Computed values

We ran PET-OMat-S (machine-learned potential) on LaNi4Al (space group #187) and found that its cell volume is 89.66 Å³, its number of formula units Z is 1 and its volume per atom is 14.94 Å³.